Simulation summary

| Formula | Space group | Case | Method | Result |
|---|---|---|---|---|
| Ba2Ce3O8 | C2/m | - | DFT-r2SCAN | mean atoms-in-molecules (AIM) basin volume for Ba 27.7 Å3; mean atoms-in-molecules (AIM) basin volume for Ce 16.6 Å3; mean atoms-in-molecules (AIM) basin volume for O 18.0 Å3 |
| tetragonal CsAuI3 perovskite(112) slab | I4/mmm, no. 139 | I-terminated, with I and Cs2Au2I2 beneath | r2SCAN+rVV10 | direction-averaged surface stress (tensile positive) 0.0 N/m |
| RbBa2Ni2F11 | I4/mmm | - | DFT-HSE06 | highest Ni on-site moment magnitude within atom-centered spheres 0.84 μ_B |
| Zn2GeSiP4 | I-4, no. 82 | at 600 K | DFT-r2SCAN | cutoff frequency for 50% of the phonon heat transport 50 cm⁻¹; cutoff frequency for 90% of the phonon heat transport 92 cm⁻¹ |
| C6H6N2OS2 | P21, no. 4 | - | r2SCAN+rVV10 | average partial charge on carbon by Bader partitioning 0.03 e; average partial charge on hydrogen by Bader partitioning 0.20 e; average partial charge on oxygen by Bader partitioning -1.28 e; average partial charge on nitrogen by Bader partitioning -1.38 e; average partial charge on sulfur by Bader partitioning 1.35 e |
| CdS2O7 | P21/c, no. 14 | - | DFT-r2SCAN | mean Cd on-site force constant 136 N/m; mean S on-site force constant 1242 N/m; mean O on-site force constant 387 N/m |
| Co2CrGa Heusler alloy | - | - | DFT-r2SCAN | Co 3d PDOS at EF (states/eV/Co atom) 0.42; Cr 3d PDOS at EF (states/eV/Cr atom) 1.00; Ga 4s PDOS at EF (states/eV/Ga atom) 0.032; Ga 4p PDOS at EF (states/eV/Ga atom) 0.093 |
| Hf6ON | R-3, no. 148 | - | DFT-r2SCAN | unscreened plasma energy of the conduction electrons 2.63 eV; lowest bare plasma energy over all polarisations 2.27 eV; ħω of the lowest plasmon 14.23 eV; solar absorptivity of the opaque material 48 %; visible light transmission (VLT) through a 10 nm film 26 %; hyperbolic bandwidth 0.00 eV |